First-principles data

* AlB3N4 (space group Pmm2): PET-OMAD-S+D3(BJ) (machine-learned potential) unit cell volume 76.67 Å³, number of formula units Z 1, volume per atom 9.584 Å³